SrCa2WO6 in R3, at 600 K
functional: r2SCAN meta-GGA
lattice thermal conductivity: 2.0 W/(m K)
isotopically pure lattice thermal conductivity: 2.0 W/(m K)
lattice thermal conductivity in 100 nm grains: 1.7 W/(m K)
lattice thermal diffusivity: 0.75 mm²/s
isochoric heat capacity: 2.73 MJ/(m³ K)
heat capacity weighted anharmonic linewidth percent of frequency: 6.5

Sn2Ge3Te5 in R3m, rhombohedral, temperature: 300
functional: r²SCAN+rVV10
lattice thermal conductivity in its best direction at 300 K by the Boltzmann equation in r2SCAN: 1.86 W/(m K)
mean lattice thermal conductivity with one isotope of each element at 300 K by the Boltzmann equation in r2SCAN: 1.64 W/(m K)
share of the heat-carrying phonons' scattering that is by four-phonon collisions at 300 K by the Boltzmann equation in r2SCAN: 16.0 %
free path beyond which half of the heat is carried at 300 K by the Boltzmann equation in r2SCAN: 7.1 nm
lattice thermal conductivity along a at 300 K by the Boltzmann equation in r2SCAN: 1.86 W/(m K)
lattice thermal conductivity along b at 300 K by the Boltzmann equation in r2SCAN: 1.86 W/(m K)

CoLuF5 in C2/c, monoclinic
functional: PET-OMat-S (machine-learned potential)
bulk modulus: 93 GPa

Au4Cu3Ni2 in C2/m, monoclinic
functional: r2SCAN meta-GGA
mean Bader charge (Ni): 0.26 e
mean Bader charge (Cu): 0.31 e
mean Bader charge (Au): -0.36 e

Sn3Ni5Sr in Cmcm, orthorhombic
functional: r2SCAN meta-GGA
interband ε2 (3 eV): 8.0
interband ε2 (5 eV): 6.9

HfTe2 in P6_3mc, hexagonal
functional: r²SCAN+rVV10
plasma frequency: 1.03 eV
rms Fermi velocity: 2.96 ×10⁵ m/s
resistivity times mean free path: 161 ×10⁻¹⁶ Ω m²
lowest plasma frequency: 0.23 eV
highest plasma frequency: 1.26 eV
resistivity times mean free path along best axis: 110 ×10⁻¹⁶ Ω m²

C2HN3PbS in Pbca, orthorhombic
functional: r²SCAN+rVV10
field gradient Vzz (Pb): -10.1 ×10²¹ V/m²
field gradient's asymmetry (Pb): 0.26
field gradient Vzz (H): 2.88 ×10²¹ V/m²
field gradient's asymmetry (H): 0.07
quadrupole coupling size (H): 0.199 MHz
highest NQR line (H): 0.153 MHz

PuYCaO6 in P-31c, trigonal
functional: r²SCAN+U
other spins edge below the valence band top: 0.11 eV
other spins edge above the conduction band bottom: 0.20 eV